DFT results

cubic Pa7Te [Fm-3m, no. 225]
functional: r2SCAN
density of states at the Fermi energy: 1.48 per eV per atom

hexagonal SrPdAl [P-62m, no. 189]
functional: PBEsol
E_form: -0.56 eV atom⁻¹

Rh4AuIn5 [P4/mmm]
functional: r2SCAN
first-neighbor distance r(Rh–In): 2.77 Å
first-neighbor distance r(Au–In): 2.97 Å

orthorhombic ordered Sn0.5Ge0.25Si0.25O2 [Imm2, no. 44]
functional: MACE-MPA-0+D3(BJ) (machine-learned potential)
lowest Γ-point phonon frequency excluding acoustic modes (imaginary reported as negative): 126.1 cm-1

orthorhombic ScZn2 [Imma, no. 74]
functional: r2SCAN
size of the Zn NMR quadrupolar coupling C_Q: 17.9 MHz
highest nuclear quadrupole resonance frequency of zinc: 5.37 MHz

triclinic NdCuW2O8 [P-1, no. 2], (-111) surface plane, O-terminated, with O and O beneath
functional: r2SCAN
remark: 4f levels left out
theoretical surface bandgap E_g: 1.45 eV

rhombohedral YScO3 [R-3, no. 148], T = 300 K
functional: r2SCAN
phonon thermal conductivity in the a direction inside one 100 nm grain: 5.6 W/(m·K)
b-axis lattice thermal conductivity of a single 100 nm grain: 5.6 W/(m·K)
phonon thermal conductivity in the c direction inside one 100 nm grain: 5.2 W/(m·K)

orthorhombic Sr2VMoO6 [Cmme, no. 67]
functional: r²SCAN+U
theoretical minimum vertical gap between the valence and conduction bands: 0.67 eV

Rh2PdAuNi4Ge4 [I4mm], +1.6% biaxial strain in the (001) plane
functional: r2SCAN
remark: without LO-TO splitting
highest phonon wavenumber at q = 0 (without LO–TO splitting): 300 cm-1

hexagonal Y10In3Bi3 [P-62m, no. 189]
functional: r2SCAN
average Y Bader charge: 1.31 e
average In Bader charge: -2.35 e
average Bi Bader charge: -2.00 e

triclinic Lu17PtAl6O36 [P1, no. 1]
functional: r2SCAN
remark: the magnetic order is undecided
largest local moment: 0.49 Bohr magnetons
spontaneous magnetization: 0.02 T
lowest energy among non-FM spin configurations, referenced to FM: 0.0 meV per magnetic atom

cubic K2TaRuO6 [Fm-3m, no. 225]
functional: r2SCAN
remark: not the ground state
E_form: -2.17 eV atom⁻¹

triclinic Ba2Cu2FeF12 [P-1, no. 2]
functional: r²SCAN+U
stiffness coefficient c11: 94.8 GPa
stiffness coefficient c12: 53.2 GPa
stiffness coefficient c13: 47.3 GPa
stiffness coefficient c22: 114 GPa
stiffness coefficient c23: 48.0 GPa
stiffness coefficient c33: 85.1 GPa

orthorhombic LaRhH4 [Immm, no. 71]
functional: r²SCAN with spin–orbit coupling
VB spin splitting: 0.00 meV
α (VB spin splitting): 0.00 eV Å
conduction-band spin splitting: 0.00 meV
coefficient α of the linear-in-k spin splitting in the conduction band: 0.00 eV Å

hexagonal SrCu3Si2 [P6/mmm, no. 191], at the lattice parameters of SrPt3Si2
functional: PBEsol
ρλ product along [001]: 8.569 10⁻¹⁶ Ω m²

tetragonal Pd4Ag4Au [I4/mmm, no. 139]
functional: r2SCAN
number of electrons in occupied 4d states per Pd atom: 9.5
palladium 4d band centre (filled states only, Fermi level at zero): -2.00 eV
number of electrons in occupied 4d states per Ag atom: 9.9
silver 4d band centre (filled states only, Fermi level at zero): -4.31 eV
number of electrons in occupied 5d states per Au atom: 9.8
gold 5d band centre (filled states only, Fermi level at zero): -4.09 eV

Li4Fe2SiO7 [P-1]
functional: r²SCAN+U
theoretical E_gap: 2.41 eV

C12H14N10O [P-1]
functional: r²SCAN+rVV10
DOS effective mass m_d* of the conduction band: 5.5 mₑ
effective DOS N_c (T = 300 K): 3.2e+20 cm⁻³
CB1–CB2 separation: 0.02 eV
effective mass (holes): 20 mₑ
valence-band density-of-states effective mass: 12 mₑ
valence band effective density of states N_v at room temperature: 1e+21 cm⁻³

tetragonal BeGaAlSe4 [I-4, no. 82], (001) biaxial strain, ε = +1.6%
functional: r2SCAN
lowest Γ-point phonon frequency excluding acoustic modes (imaginary reported as negative): 97.27 cm-1

monoclinic CaTi4S8 [C2/m, no. 12]
functional: r2SCAN
E_form: -1.71 eV atom⁻¹

tetragonal ordered MgGa3.75Al0.25 [P4/mmm, no. 123]
functional: r2SCAN
theoretical E_gap: 0.00 eV

cubic In2Ge2O7 [Fd-3m, no. 227], hole-type charge carriers
functional: HSE06 with spin–orbit coupling
Seebeck coefficient α for a doping density of 1e+18/cm³ at room temperature: 806 uV/K
Seebeck coefficient α for a doping density of 1e+19/cm³ at room temperature: 608 uV/K
Seebeck coefficient α for a doping density of 1e+20/cm³ at room temperature: 410 uV/K
Seebeck coefficient α for a doping density of 1e+21/cm³ at room temperature: 214 uV/K

chalcopyrite AgAlSe2 [I-42d, no. 122], antisite Se on the Al sublattice (Se_{Al}), in the growth environment that most promotes this defect
functional: r²SCAN with HSE06 band edges
formation energy at the VBM for charge state +1: 0.94 eV
formation energy at the VBM for charge state 0: 1.70 eV
formation energy at the VBM for charge state -1: 2.91 eV
formation energy at the VBM for charge state -2: 5.09 eV
formation energy at the VBM for charge state -3: 7.28 eV

BaW2TeO9 [P21]
functional: r2SCAN
remark: signs depend on the cell's orientation
clamped-ion electro-optic coefficient r12: -0.10 pm/V
clamped-ion electro-optic coefficient r32: 0.51 pm/V
clamped-ion electro-optic coefficient r22: 0.20 pm/V
clamped-ion electro-optic coefficient r52: -0.32 pm/V
clamped-ion electro-optic coefficient r41: -0.29 pm/V
clamped-ion electro-optic coefficient r43: 0.45 pm/V

MgCo4Zn3 [P4/mmm]
functional: PBEsol
lowest Γ-point phonon frequency excluding acoustic modes (imaginary reported as negative): 95.84 cm-1

hexagonal SrAgAs [P6_3/mmc, no. 194]
functional: r²SCAN with spin–orbit coupling
remark: The undoped crystal's own electrons and holes change the coefficient by 10 μV/K or more up to 10¹⁸ per cm³ at 300 K, up to 10¹⁹ at 600 K and up to 10¹⁹ at 900 K, and the second set's often at heavier doping and lower temperature too. Those values, of which some even have their sign reversed, hang on the gap, and on giving electrons and holes the same relaxation time. r2SCAN usually makes a gap too narrow. HSE06 gives these bands a gap of 0.32 eV
intrinsic S at room temperature: -117 uV/K
intrinsic S at 600 K: -74 uV/K
intrinsic S at 900 K: -41 uV/K

orthorhombic Ir2HfSi [Pnma, no. 62]
functional: r2SCAN
incompressibility: 253 GPa

KCmNb6Cl18 [R3]
functional: r²SCAN+rVV10
opposite-spin valence band edge below the VBM: 0.00 eV
energy of the other spin channel's band edge above the conduction band minimum: 0.00 eV

cubic TaMnFeSi [F-43m, no. 216], (110) surface plane, treated as non-magnetic
functional: r2SCAN
electron work function: 4.54 eV

orthorhombic Ag2BiAlSe4 [Pmn2_1, no. 31]
functional: r²SCAN+rVV10
theoretical rate of change of the minimum vertical gap with the natural logarithm of volume: 3.12 eV
bulk modulus: 33.6 GPa

triclinic V6O5F19 [P1, no. 1]
functional: r²SCAN+U+rVV10
V/N: 11.9 Å3/atom

Ni1−xRhx (x = 0.746) [Fm-3m, no. 225], disordered solid solution
functional: r2SCAN
E_mix: 35.5 meV atom⁻¹
regular-solution interaction parameter: 0.188 eV per shared site
net spin magnetic moment per atom: 0.48 Bohr magnetons per atom
crystal density: 11.63 g/cm³
unit-cell volume increase over the Vegard value: 1.9 %